α-Al2O3 (R-3c), Ca on Al's site next to Y on Al's site by DFT-r2SCAN → binding energy (positive if they attract) (Ca_Al(+1) + Y_Al(+1) → Ca_Al–Y_Al(+2)) 0.06 eV, binding energy (positive if they attract) (Ca_Al(+1) + Y_Al(0) → Ca_Al–Y_Al(+1)) 0.23 eV, binding energy (positive if they attract) (Ca_Al(0) + Y_Al(0) → Ca_Al–Y_Al(0)) 0.29 eV, binding energy (positive if they attract) (Ca_Al(-1) + Y_Al(0) → Ca_Al–Y_Al(-1)) 0.09 eV
monoclinic hafnium(IV) oxide (P21/c), S(O)–N(i) complex by DFT-HSE06 (remark: S_O–N_i(+1) can rearrange into a lower defect; S_O–N_i can rearrange into a lower defect; N_i can rearrange into a lower defect; a level of S_O–N_i may be missing) → binding energy (positive if they attract) (S_O(0) + N_i(+1) → S_O–N_i(+1)) 1.17 eV
quartz (silicon(IV) oxide) (P3221), Ga(Si)–Li(i) complex by DFT-HSE06 (remark: Ga_Si–Li_i can rearrange into a lower defect) → binding energy (positive if they attract) (Fermi level at the valence band's top) 0.22 eV, binding energy (positive if they attract) (Fermi level at mid-gap) 1.39 eV, binding energy (positive if they attract) (between neutral defects) 7.44 eV
elemental silicon-I, C(Si)–Na(i) complex by DFT-HSE06 → binding energy (positive if they attract) (Fermi level at the valence band's top) -0.41 eV, binding energy (positive if they attract) (Fermi level at mid-gap) -0.41 eV
indium gallium zinc oxide (P2/m), N(O)–V(Zn) complex, modeled as an ordered alloy by DFT-HSE06 (remark: the host may rearrange around N_O–v_Zn(0); N_O–v_Zn can rearrange into a lower defect; the host may rearrange around v_Zn(0)) → binding energy (positive if they attract) (between neutral defects) 2.21 eV
bixbyite In2O3 (Ia-3), Zn on In's site next to interstitial H by DFT-r2SCAN → binding energy (positive if they attract) (Zn_In(0) + H_i(+1) → Zn_In–H_i(+1)) 0.43 eV, binding energy (positive if they attract) (Zn_In(-1) + H_i(+1) → Zn_In–H_i(0)) 0.87 eV